According to DFT-r2SCAN, Au substituting for Cd in CdHg3S4 [Pmn21] (1 in 4) has a lattice constant a of 8.353 Å, a lattice constant b of 7.222 Å, a lattice constant c of 6.828 Å, a mean distance from the doped site to its 4 nearest neighbours of 2.466 Å and a change in volume per atom of -0.954 %.